DFT results

| Formula | Symmetry | Case | Method | Remark | Result |
|---|---|---|---|---|---|
| anatase (titanium dioxide) | - | hydrogen at an interstitial site next to magnesium replacing titanium (Hᵢ–Mg_Ti) | r²SCAN | - | metastable acceptor level (0/1-) above Ev 0.18 eV |
| delafossite PtCoO₂(011̄2) deposited on cubic ZrO₂(111) | - | - | r²SCAN+rVV10 | - | shortest interatomic distance across the interface 1.87 angstrom; interface dipole Δ 0.149 eV |
| Hf₃Zr₆N(110) slab | Cmc2₁ | film thickness 8.3 Å | SevenNet-0 (machine-learned potential) | - | γ_surf 1.20 J m-2 |
| W₃SbO₁₂(NO₂) | R3̄m | - | r²SCAN+U | - | cell volume per atom 14.3 Å³/atom |
| Tl2Y2ZrSe6 | C2/m | - | r²SCAN+rVV10 | - | effective mass of electrons 0.81 m_0 |
| DyAgGe | P-62m | - | r²SCAN | - | optical reflectivity R at 450 nm 47 %; optical reflectivity R at 550 nm 46 %; optical reflectivity R at 633 nm 47 %; optical reflectivity R at 650 nm 48 % |
| Ca₂CrO₄ | Pna2₁ | - | r²SCAN+U | - | mean Bader basin volume V_Bader of Ca 11.8 Å^3; mean Bader basin volume V_Bader of Cr 7.8 Å^3; mean Bader basin volume V_Bader of O 14.5 Å^3 |
| Ba₄In₂Se₂S₅ | P4/mbm | absolute temperature 300 K | r²SCAN+rVV10 | - | third-order anharmonic force in classically sampled thermal configurations as a percent of the harmonic force 20; percentage contribution of four-phonon processes to the scattering of heat-carrying phonons 8; percentage contribution of tunneling to thermal conductivity 10 |
| sodium beryllate(101̄) slab | C2/m | - | r²SCAN | - | γ_surf 0.44 J m-2 |
| painite (CaAl₉ZrO₁₅(BO₃)) | - | - | r²SCAN | - | Fröhlich coupling constant α for electrons 3.28; conduction-band polaron binding energy 274 meV; effective LO phonon energy ħω_LO 79 meV |
| TiNbCuAu | P4mm | - | r²SCAN | - | modulus of elasticity in shear 52.9 GPa; Young's modulus 144 GPa; Poisson's ratio ν 0.36; volumetric mass density 10.5 g/cm3; incompressibility K 172 GPa; universal anisotropy factor AU 3.2 |
| tetragonal ZrO₂(001) deposited on hexagonal Ru(101̄1) | - | - | r²SCAN+rVV10 | an idealized interface; this method failed its lab check | relaxed-ion A/C of the interface 0.5 m²/F; relaxed-ion equivalent oxide thickness change ΔEOT 0.2 angstrom |
| HfZrMoPd | P4mm | - | r²SCAN | - | Zr quadrupolar coupling magnitude 11.0 MHz; highest nuclear quadrupole resonance frequency of zirconium 3.29 MHz; electric field gradient Vzz at Mo 8.96 ×10²¹ V/m²; EFG asymmetry (Mo) 0.00; Mo quadrupolar coupling magnitude 4.77 MHz; highest nuclear quadrupole resonance frequency of molybdenum 1.43 MHz |
| tetragonal ZrAl₃(001) deposited on rhombohedral MgAl₂Se₄(0001) | - | - | r²SCAN+rVV10 | this method failed a lab check: work of separation | interfacial work of separation 0.35 J m-2 |
| β-magnesium chloride | - | - | r²SCAN+rVV10 | - | minimum magnesium–chlorine bond distance d_min 2.50 angstrom |
| Sr₂Ag₂Sn(110) slab | C2/c | terminated by 2 Sr, with Ag beneath and, on the other side, Ag-terminated, with Sr beneath | r²SCAN | - | surface energy averaged over both terminations 0.80 J m-2; half the trace of the mean surface stress tensor (tensile positive) 0.5 N/m |
| Sc6Ni2Sn | Immm | - | r²SCAN | - | smallest nickel–nickel separation d_min 2.46 angstrom; minimum scandium–nickel bond distance d_min 2.50 angstrom; minimum scandium–tin bond distance d_min 2.89 angstrom |
| LaThN₂I | P2₁/m | at p = 1 GPa | r²SCAN | - | lowest q = 0 optical phonon frequency ν_opt (minus sign if imaginary) 39.94 cm⁻¹ |
| Sr₂InGa | P2₁/m | - | r²SCAN | - | 5s orbital population per In atom (occupied states) 1.4; In 5s-band center vs. EF (occupied states) -5.26 eV; 5p orbital population per In atom (occupied states) 2.8; In 5p-band center vs. EF (occupied states) -1.44 eV; 4s orbital population per Ga atom (occupied states) 1.5; Ga 4s-band center vs. EF (occupied states) -5.76 eV |
| manganese dihydrogen diphosphate | C2/c | absolute temperature 600 K | r²SCAN+U | - | lattice component of thermal conductivity (κl) 1.7 W/m-K; monoisotopic lattice thermal conductivity 1.7 W/m-K; phonon thermal conductivity for a grain size of 100 nm 1.6 W/m-K; phonon thermal diffusivity Dph 0.56 mm²/s; CV 3.01 MJ/(m³ K) |
| RbLiAgBr₃ | P2₁/m | - | r²SCAN+rVV10 | - | cell volume per atom 28.6 Å³/atom |
| h-lithium manganese borate | - | - | HSE06 | - | calculated band gap 4.21 eV |
| SrRhCoO₆ | P312 | neutral cobalt self-interstitial (Coᵢ), supercell size: 27 atoms, reference: pure elements | optB88-vdW | doubtful: it includes the strain energy of another functional's geometry | defect formation enthalpy ΔHf -3.60 eV |
| Ti₂Zr₄B₃C | C2 | keeping the Hf₂Zr₄B₃C lattice | PET-OMAD-S (machine-learned potential) | - | lowest q = 0 optical phonon frequency ν_opt (minus sign if imaginary) 147.8 cm⁻¹ |